When ordered Mg₀.₂₅Cd₀.₇₅Se in R3m, #160 is calculated with GGA-PBEsol, the lowest q = 0 optical phonon frequency ν_opt (minus sign if imaginary) is 27.56 1/cm.
We ran GGA-PBEsol on AgAlSe₂ in P4̄m2, #115 (biaxial ε∥ = -0.75%, (001) plane) and found that its lowest q = 0 optical phonon frequency ν_opt (minus sign if imaginary) is 44.96 1/cm, its average lattice thermal conductivity at 300 K is 1.602 W m⁻¹ K⁻¹, its lattice thermal conductivity κ⊥ (normal to c) at 300 K is 1.858 W m⁻¹ K⁻¹, its lattice thermal conductivity in the c direction at 300 K is 1.090 W m⁻¹ K⁻¹ and its directionally averaged lattice thermal conductivity at 300 K without isotope scattering is 1.609 W m⁻¹ K⁻¹.
We ran rVV10 on ordered ZnSi₀.₅Ge₀.₅Se₃ in R3, #146 and found that its lowest q = 0 optical phonon frequency ν_opt (minus sign if imaginary) is 59.90 1/cm.
We ran r²SCAN on Na2LiGaF6 in Fm-3m and found that its lowest q = 0 optical phonon frequency ν_opt (minus sign if imaginary) is -126.0 1/cm, its direction-averaged optical dielectric constant is 1.976, its static refractive index n(0) averaged over directions is 1.406 and its optical birefringence (extraordinary minus ordinary) is 0.000.
When Mo₂RuIr₅Al₄ in I4/mmm, #139 is calculated with GGA-PBEsol, the lowest q = 0 optical phonon frequency ν_opt (minus sign if imaginary) is 103.1 1/cm.
We ran HSE on HfTiMoCu in F4̄3m, #216 and found that its lowest q = 0 optical phonon frequency ν_opt (minus sign if imaginary) is 164.5 1/cm.
We ran PET-OMat-S+D3(BJ) (machine-learned potential) on TiW2O8 in P-3m1 and found that its lowest q = 0 optical phonon frequency ν_opt (minus sign if imaginary) is 63.20 1/cm.
We ran GGA-PBEsol on Al₅P₃BiSb in R3m, #160 (+1.8% shear deformation between [11̄00] and [0001]) and found that its lowest q = 0 optical phonon frequency ν_opt (minus sign if imaginary) is 30.10 1/cm.